Simulation summary

When Mg2SeS in P-4m2 is calculated with r2SCAN+rVV10, for one domain at 0 K, the abs(d_33) is 0.0 pC/N.